DFT results

| Compound | Symmetry | Functional | Bulk resistivity times mean free path along the axis where the product is largest [×10⁻¹⁶ Ω m²] |
|---|---|---|---|
| rhombohedral La₂Pd₆SiB | R3̄m, No. 166 | r²SCAN | 25.5 |
| orthorhombic CaYNi₂Si₄ | Amm2, No. 38 | r²SCAN | 24.4 |